| Compound | Space group | Case | Method | Magnetization M [μ_B/atom] |
|---|---|---|---|---|
| rhombohedral Cd3Cl8V | R-3m | - | r2SCAN+U+rVV10 | 0.00 |
| IrRu2Sc3 | - | (10-10)-cut slab, roughly 8 Å in thickness, a {211} face of the cubic parent, outermost iridium substituted with cobalt | HSE06 | 0.12 |